Calculated properties

crystal & symmetry & case & method & substitution energy E$_{sub}$ [eV] \\
\hline
Hf$_2$AgCu & P4mm & Ni incorporated on the Ag sublattice, 1 in 8 & SevenNet-0 (machine-learned potential) & -0.2 \\